| crystal | symmetry | case | functional | remark | result | measured |
|---|---|---|---|---|---|---|
| Ag2GeS3 | Imm2 | - | r2SCAN + spin-orbit coupling | The undoped crystal's own electrons and holes change the coefficient by 10 μV/K or more up to 10¹⁹ per cm³ at 300 K, up to 10²⁰ at 600 K and up to 10²⁰ at 900 K, and the second set's often at heavier doping and lower temperature too. Those values, of which some even have their sign reversed, hang on the gap, and on giving electrons and holes the same relaxation time. r2SCAN usually makes a gap too narrow. HSE06 gives these bands a gap of 0.80 eV | c-axis Seebeck coefficient αc (undoped, T = 300 K) -227 uV/K; c-axis Seebeck coefficient αc (undoped, T = 600 K) -132 uV/K; c-axis Seebeck coefficient αc (undoped, T = 900 K) -94 uV/K | - |
| CuPtSrGe2 | I-4m2 | - | r2SCAN | - | Fermi-level density of states 0.45 per eV per atom | - |
| SbP3O9 | Cc | - | r2SCAN | signs depend on the cell's orientation | e31 -0.08 C/m2; e32 -0.04 C/m2; e33 -0.46 C/m2; e35 0.11 C/m2 | - |
| Cr2YbSi2 | I4/mmm | - | r2SCAN | - | color coordinate L* 75; a* -1; b* coordinate in CIELAB colour space 6; C* value in CIELAB color space 7 | - |
| Zn8Mg4La | I4/mmm | - | r2SCAN | - | number of 5d electrons per lanthanum atom in filled states 3.5; centroid of the occupied La 5d PDOS (EF = 0) -1.97 eV; number of 4f electrons per lanthanum atom in filled states 0.2; centroid of the occupied La 4f PDOS (EF = 0) -1.45 eV; number of 3d electrons per zinc atom in filled states 10; centroid of the occupied Zn 3d PDOS (EF = 0) -7.69 eV | - |
| 6H-barium ruthenate | P63/mmc | evaluated at temperature T = 600 K | r2SCAN | metallic, and in good metals electrons carry most of the heat; the lattice part leaves out scattering by electrons, so may be too high | κ_lat 1.6 W/m-K; κ_lat without phonon-isotope scattering 1.6 W/m-K; lattice thermal conductivity at a grain size of 100 nm 1.5 W/m-K; lattice heat diffusivity 0.54 mm²/s; CV per unit volume 2.92 MJ/(m³ K); heat-capacity-weighted anharmonic phonon linewidth as a percentage of frequency 7.4 | - |
| InAgTeSe | I212121 | holes | r2SCAN + spin-orbit coupling | The undoped crystal's own electrons and holes change the coefficient by 10 μV/K or more up to 10¹⁸ per cm³ at 600 K and up to 10¹⁹ at 900 K, and the second set's often at heavier doping and lower temperature too. Those values, of which some even have their sign reversed, hang on the gap, and on giving electrons and holes the same relaxation time. r2SCAN usually makes a gap too narrow. HSE06 gives these bands a gap of 0.81 eV | (PF/τ)_max (600 K, abs(S) ≥ 100 μV/K) 18 ×10¹⁰ W/(m K² s) | - |
| AmS2Cl2 | C2/m | - | r2SCAN+rVV10 | - | hole effective mass along [101] 0.95 m0; hole effective mass along [10−1] 12 m0; hole effective mass along the b axis 15 m0 | - |
| CoRe2O8 | P-3m1 | - | r2SCAN+U+rVV10 | - | energy above the convex hull 0.0 meV per atom; D_calc 5.50 g cm⁻³; DFT+SOC formation energy -1.701 eV/atom | CoRe2O8 (phase not stated): density 5.33 g/cm³ |
| NbTiBa2O6 | Fm-3m | - | r2SCAN+U | - | number of 5p electrons per barium atom in filled states 5.9; occupied Ba 5p band centre relative to the VBM -13.38 eV; number of 3d electrons per titanium atom in filled states 2.1; occupied Ti 3d band centre relative to the VBM -4.77 eV; number of 4d electrons per niobium atom in filled states 2.7; occupied Nb 4d band centre relative to the VBM -5.85 eV | - |
| SnMgO2F2 | Pmma | element: Sn | PBEsol, harmonic | - | DFT-PBEsol per-axis ⟨u²⟩^(1/2) of Sn at T = 298 K 0.06 Å | - |
| Fd-3m La2Zr2O7(110) on R-3m RbLaO2(10-14) | - | - | r2SCAN+rVV10 with HSE06 band edges | - | valence band discontinuity ΔEv (positive if higher in La2Zr2O7) -0.831 eV; conduction band discontinuity ΔEc (positive if higher in La2Zr2O7) -0.0302 eV | - |
| Li4TeSeS4 | C2/m | - | WC | - | harmonic average of the effective mass of holes over crystal directions 0.853 m0 | - |
| Ta2S8I | I422 | - | r2SCAN+rVV10 | - | enthalpy of formation -0.68 eV/atom | - |
| TiCu2F8 | C2/m | - | r2SCAN | - | modulus of rigidity 25.0 GPa; modulus of elasticity 66.4 GPa; Poisson's ratio σ 0.33; D_calc 4.17 g cm⁻³; hydrostatic bulk modulus 58.8 GPa; universal elastic anisotropy index 2.5 | - |
| CuRh4Ti3 | P4/mmm | - | r2SCAN | - | average interband dielectric loss factor ε″ over the 800–2500 nm band 36 | - |